* Zn3In2Se6 (R3), Zn vacancy, in the growth that favours it most: r2SCAN+rVV10 with HSE06 band edges defect formation energy at mid-gap 1.21 eV
* BiSbTe<sub>3</sub> (R3m), substitutional Pb impurity at the Bi site, at the chemical potential limit most favorable to the defect: r2SCAN+rVV10 with HSE06 band edges defect formation energy at mid-gap -0.01 eV
* Ag<sub>2</sub>CdSiSe<sub>2</sub>S<sub>2</sub> (C2), substitutional Al impurity at the Si site, at the chemical potential limit most favorable to the defect: r2SCAN with HSE06 band edges defect formation energy at mid-gap 0.28 eV
* Hf<sub>2</sub>TeS<sub>6</sub> (C2/m), substitutional Nb impurity at the Hf site, at the chemical potential limit most favorable to the defect: r2SCAN+rVV10 with HSE06 band edges (remark: further charges may be stable) defect formation energy at mid-gap 0.67 eV
* Ge(TeO<sub>3</sub>)<sub>2</sub> (P2<sub>1</sub>/c), substitutional Sb impurity at the Te site, at the chemical potential limit most favorable to the defect: r2SCAN with HSE06 band edges (remark: further charges may be stable) defect formation energy at mid-gap 1.05 eV
* SrSc2F8 (C2/m), interstitial F, in the growth that favours it most: r2SCAN with HSE06 band edges defect formation energy at mid-gap 0.82 eV
* AuAlSe<sub>2</sub> (Ibam), substitutional F impurity at the Se site, at the chemical potential limit most favorable to the defect: r2SCAN+rVV10 with HSE06 band edges defect formation energy at mid-gap 1.91 eV
* RhPSe (P2<sub>1</sub>3), P vacancy, at the chemical potential limit most favorable to the defect: r2SCAN with HSE06 band edges (remark: further charges may be stable) defect formation energy at mid-gap 2.33 eV
* ordered Cd<sub>0.2</sub>Zn<sub>0.8</sub>S (P3m1), substitutional Li impurity at the Cd site, under growth conditions most conducive to the defect, on the 1a site at (0, 0, 0.21): r2SCAN with HSE06 band edges (remark: further charges may be stable) defect formation energy at mid-gap -0.47 eV
* Si<sub>2</sub>(CN<sub>2</sub>)N<sub>2</sub> (Aea2), Fe interstitial, in equilibrium with the competing phases the host would decompose into: r2SCAN with HSE06 band edges defect formation energy at mid-gap 3.03 eV
* ScAlN2 (Pmc21), Si on Al's site, in the growth that favours it most: r2SCAN with HSE06 band edges defect formation energy at mid-gap -0.76 eV
* ZnInGaO<sub>4</sub> (indium gallium zinc oxide) (R3m), substitutional Cd impurity at the In site, at the chemical potential limit most favorable to the defect: r2SCAN with HSE06 band edges (remark: further charges may be stable) defect formation energy at mid-gap 1.33 eV
* Sr<sub>2</sub>ZnSbP (P2<sub>1</sub>/m), Sb vacancy, at the chemical potential limit most favorable to the defect: r2SCAN+rVV10 with HSE06 band edges (remark: further charges may be stable) defect formation energy at mid-gap 2.39 eV
* orpiment (As2S3) (P21/c), Cr on As's site, site 4e at 0.38 0.18 0.01, in the growth that favours it most: r2SCAN+rVV10 with HSE06 band edges defect formation energy at mid-gap 1.72 eV
* ordered Ga<sub>0.5</sub>Al<sub>0.5</sub>Sb (P-4m2), native Sb interstitial, at the chemical potential limit most favorable to the defect: r2SCAN+rVV10 with HSE06 band edges (remark: further charges may be stable) defect formation energy at mid-gap 3.12 eV
* Ca<sub>4</sub>GeN<sub>4</sub> (P2<sub>1</sub>/c), substitutional Sm impurity at the Ca site, 4e position (0.05, 0.08, 0.38), grown under conditions most conducive to this defect: r2SCAN with HSE06 band edges defect formation energy at mid-gap -0.05 eV
* M'-LuTaO4 (P2/c), Ti on Ta's site, in the growth that favours it most: r2SCAN with HSE06 band edges defect formation energy at mid-gap -0.17 eV
* chalcopyrite ZnGeP2 (I-42d), Fe on Zn's site, in the growth that favours it most: r2SCAN with HSE06 band edges defect formation energy at mid-gap 1.12 eV
* SrGaAlS4 (P4/nbm), N on S's site, in the growth that favours it most: r2SCAN with HSE06 band edges (remark: further charges may be stable) defect formation energy at mid-gap 2.94 eV
* InGeSe (R-3m), substitutional Cl impurity at the Se site, at the chemical potential limit most favorable to the defect: r2SCAN+rVV10 with HSE06 band edges defect formation energy at mid-gap 0.64 eV
* perovskite SrHfS3 (Pnma), Hf vacancy, in the growth that favours it most: r2SCAN with HSE06 band edges defect formation energy at mid-gap 2.15 eV
* Ag<sub>2</sub>InBSe<sub>4</sub> (I-4), Se vacancy, at the chemical potential limit most favorable to the defect: r2SCAN with HSE06 band edges (remark: further charges may be stable) defect formation energy at mid-gap 1.59 eV
* ordered AgIn<sub>0.5</sub>Al<sub>0.5</sub>Se<sub>2</sub> (I-4), substitutional Mg impurity at the In site, at the chemical potential limit most favorable to the defect: r2SCAN+rVV10 with HSE06 band edges defect formation energy at mid-gap 0.34 eV
* ordered Cd<sub>0.25</sub>Zn<sub>0.75</sub>Se (Amm2), Se on the Zn site, 4e position (0.5, 0.25, 0.25), grown under conditions most conducive to this defect: r2SCAN+rVV10 with HSE06 band edges (remark: further charges may be stable) defect formation energy at mid-gap 1.49 eV
* Ba<sub>2</sub>MgAs<sub>2</sub> (Cmc2<sub>1</sub>), substitutional La impurity at the Ba site, under growth conditions most conducive to the defect, on the 4a site at (0, 0.04, 0): r2SCAN+rVV10 with HSE06 band edges defect formation energy at mid-gap -0.19 eV
* BeCdSi<sub>2</sub>P<sub>4</sub> (I-4), Be vacancy, at the chemical potential limit most favorable to the defect: r2SCAN with HSE06 band edges (remark: further charges may be stable) defect formation energy at mid-gap 1.39 eV
* W<sub>3</sub>Se<sub>4</sub>S<sub>2</sub> (P-6m2), S vacancy, at the chemical potential limit most favorable to the defect: r2SCAN+rVV10 with HSE06 band edges (remark: further charges may be stable; The perfect crystal gains by a distortion that a defect or a carrier set off in another calculation, so it is probably unstable at 0 K, and these numbers are for the undistorted form) defect formation energy at mid-gap 2.34 eV
* Bi<sub>2</sub>Si<sub>3</sub>O<sub>9</sub> (P6<sub>3</sub>/m), substitutional P impurity at the Si site, at the chemical potential limit most favorable to the defect: r2SCAN with HSE06 band edges defect formation energy at mid-gap 0.42 eV
* 3R-tungsten disulfide, substitutional Mo impurity at the W site, at the chemical potential limit most favorable to the defect: r2SCAN+rVV10 with HSE06 band edges (remark: further charges may be stable) defect formation energy at mid-gap -0.04 eV
* CuPt-ordered InAs<sub>0.5</sub>P<sub>0.5</sub> (R3m), substitutional C impurity at the P site, at the chemical potential limit most favorable to the defect: r2SCAN+rVV10 with HSE06 band edges defect formation energy at mid-gap 2.41 eV
* Sr<sub>2</sub>TiO<sub>3</sub>F<sub>2</sub> (P4/nmm), substitutional N impurity at the O site, defect at 4f (0.75, 0.25, 0.29), synthesis conditions under which it forms most readily: r2SCAN with HSE06 band edges (remark: further charges may be stable) defect formation energy at mid-gap 1.74 eV
* ordered GeTe<sub>0.5</sub>Se<sub>0.5</sub> (R3m), Te on the Se site, at the chemical potential limit most favorable to the defect: r2SCAN+rVV10 with HSE06 band edges (remark: further charges may be stable) defect formation energy at mid-gap -0.09 eV